First-principles data

Compound, Symmetry, Case, Functional, Remark, net spin moment [μ_B/atom]
Mn9 O10, "C2/m, #12", -, r2SCAN+U, -, 0.25
Bi1 Mn3 O18 Sb5, "P3, #143", -, r2SCAN+U, the magnetic order is undecided, 0.00
Cl1 I1 Zn1, "Pna21, #33", -, DFT (r2SCAN), -, 0.00
Cl1 Ni1, "Fm-3m, #225", -, DFT (PBEsol), -, 0.49
Lu3 Pb2 Sc1 Te2, "P3m1, #156", -, DFT (r2SCAN), -, 0.00
Si3B2C4S, I-4m2, -, DFT (r2SCAN), -, 0.00
Li1 Pd1 S1, "P4/nmm, #129", -, DFT (r2SCAN), -, 0.33
Co1 Cu1 Ti2, "P4/mmm, #123", +1% biaxial strain in the (100) plane, DFT (PBEsol), -, 0.10
As1 Li1 Mn3 Te2, "P21/m, #11", -, DFT (r2SCAN), -, 0.00
Ge1 H1 Mo1 Sc1, "I4/mmm, #139", -, DFT (PBEsol), -, 0.00
Pt2 Ta1, "Cmcm, #63", -, DFT (r2SCAN), -, 0.00
Cs2 K1 Sb1, "Fm-3m, #225", -, r2SCAN+rVV10, -, 0.00
cubic perovskite RbCaCl3, -, -, r2SCAN+rVV10, -, 0.00
La2 Li1 O6 Ta1, "R-3, #148", -, hybrid DFT (HSE06), -, 0.00
Ce1 Pt2 Sn2, "P21/m, #11", -, DFT (r2SCAN), the magnetic order is undecided, 0.22
Ac2 In1 Pt2, "P4/mbm, #127", -, DFT (r2SCAN), -, 0.00